DFT results

| compound | space group | functional | result |
|---|---|---|---|
| LaBiCu2O2S2 | P4mm | r2SCAN meta-GGA | principal EFG component Vzz at the La site 0.94 ×10²¹ V/m²; electric field gradient asymmetry η at the lanthanum nucleus 0.00; magnitude of CQ(La) 4.68 MHz; frequency of the uppermost La NQR line 1.00 MHz; principal EFG component Vzz at the Bi site -15.1 ×10²¹ V/m²; electric field gradient asymmetry η at the bismuth nucleus 0.00 |
| BaPtSi | P2_13 | r2SCAN meta-GGA | principal EFG component Vzz at the Ba site -6.11 ×10²¹ V/m²; electric field gradient asymmetry η at the barium nucleus 0.00; magnitude of CQ(Ba) 34.9 MHz; frequency of the uppermost Ba NQR line 17.4 MHz; principal EFG component Vzz at the Si site 4.17 ×10²¹ V/m²; electric field gradient asymmetry η at the silicon nucleus 0.00 |
| Y3AsP2 | P-3m1 | r2SCAN meta-GGA | principal EFG component Vzz at the As site 0.47 ×10²¹ V/m²; electric field gradient asymmetry η at the arsenic nucleus 0.00; magnitude of CQ(As) 3.52 MHz; frequency of the uppermost As NQR line 1.76 MHz; principal EFG component Vzz at the P site -0.13 ×10²¹ V/m²; electric field gradient asymmetry η at the phosphorus nucleus 0.00 |
| ZrPt2Au | I4/mmm | r2SCAN meta-GGA | principal EFG component Vzz at the Zr site -2.98 ×10²¹ V/m²; electric field gradient asymmetry η at the zirconium nucleus 0.00; magnitude of CQ(Zr) 12.7 MHz; frequency of the uppermost Zr NQR line 3.81 MHz |
| Nb2CS MAX phase | - | r2SCAN meta-GGA | principal EFG component Vzz at the Nb site 1.88 ×10²¹ V/m²; electric field gradient asymmetry η at the niobium nucleus 0.00; magnitude of CQ(Nb) 14.5 MHz; frequency of the uppermost Nb NQR line 2.42 MHz; principal EFG component Vzz at the C site 0.55 ×10²¹ V/m²; electric field gradient asymmetry η at the carbon nucleus 0.00 |
| KPtPS4 | I4/mcm | r2SCAN+rVV10 | principal EFG component Vzz at the K site 1.06 ×10²¹ V/m²; electric field gradient asymmetry η at the potassium nucleus 0.00; magnitude of CQ(K) 1.55 MHz; frequency of the uppermost K NQR line 0.774 MHz; principal EFG component Vzz at the P site -2.00 ×10²¹ V/m²; electric field gradient asymmetry η at the phosphorus nucleus 0.00 |
| Ba3LaTe4 | Cmmm | r2SCAN+rVV10 | principal EFG component Vzz at the La site 0.87 ×10²¹ V/m²; electric field gradient asymmetry η at the lanthanum nucleus 0.91; magnitude of CQ(La) 4.32 MHz; frequency of the uppermost La NQR line 0.843 MHz |
| ZrMn2CP | Cmcm | r2SCAN meta-GGA | principal EFG component Vzz at the Zr site 9.23 ×10²¹ V/m²; electric field gradient asymmetry η at the zirconium nucleus 0.15; magnitude of CQ(Zr) 39.3 MHz; frequency of the uppermost Zr NQR line 11.7 MHz; principal EFG component Vzz at the Mn site -4.01 ×10²¹ V/m²; electric field gradient asymmetry η at the manganese nucleus 0.26 |
| KLiReBr6 | P-31c | r2SCAN+rVV10 | principal EFG component Vzz at the Br site 33.1 ×10²¹ V/m²; electric field gradient asymmetry η at the bromine nucleus 0.15; magnitude of CQ(Br) 247 MHz; frequency of the uppermost Br NQR line 124 MHz |
| Au7In2SnBi2 | C2/m | r2SCAN meta-GGA | principal EFG component Vzz at the In site -15.2 ×10²¹ V/m²; electric field gradient asymmetry η at the indium nucleus 0.22; magnitude of CQ(In) 284 MHz; frequency of the uppermost In NQR line 47.2 MHz; principal EFG component Vzz at the Sn site 7.32 ×10²¹ V/m²; electric field gradient asymmetry η at the tin nucleus 0.84 |
| NiGaTe | R-3m | r2SCAN+rVV10 | principal EFG component Vzz at the Ga site -0.23 ×10²¹ V/m²; electric field gradient asymmetry η at the gallium nucleus 0.00; magnitude of CQ(Ga) 0.960 MHz; frequency of the uppermost Ga NQR line 0.480 MHz; principal EFG component Vzz at the Te site 6.52 ×10²¹ V/m²; electric field gradient asymmetry η at the tellurium nucleus 0.00 |
| Ba6Bi2NS | Fm-3m | r2SCAN+rVV10 | principal EFG component Vzz at the S site 0.00 ×10²¹ V/m² |
| Ni3VTe2Se2 | Cmm2 | r2SCAN meta-GGA | principal EFG component Vzz at the V site 0.46 ×10²¹ V/m²; electric field gradient asymmetry η at the vanadium nucleus 0.45; magnitude of CQ(V) 0.583 MHz; frequency of the uppermost V NQR line 0.122 MHz; principal EFG component Vzz at the Te site -15.2 ×10²¹ V/m²; electric field gradient asymmetry η at the tellurium nucleus 0.18 |
| TaRu5 | Cmmm | r2SCAN meta-GGA | principal EFG component Vzz at the Ta site -5.06 ×10²¹ V/m²; electric field gradient asymmetry η at the tantalum nucleus 0.18; magnitude of CQ(Ta) 388 MHz; frequency of the uppermost Ta NQR line 82.8 MHz |
| Sc4TiSb5 | I4/mmm | r2SCAN meta-GGA | principal EFG component Vzz at the Ti site -1.52 ×10²¹ V/m²; electric field gradient asymmetry η at the titanium nucleus 0.72; magnitude of CQ(Ti) 9.07 MHz; frequency of the uppermost Ti NQR line 1.84 MHz |
| C2H7N4SBr | P-1 | r2SCAN+rVV10 | principal EFG component Vzz at the S site 21.1 ×10²¹ V/m²; electric field gradient asymmetry η at the sulfur nucleus 0.60; magnitude of CQ(S) 35.5 MHz; frequency of the uppermost S NQR line 18.8 MHz; principal EFG component Vzz at the Br site -5.93 ×10²¹ V/m²; electric field gradient asymmetry η at the bromine nucleus 0.24 |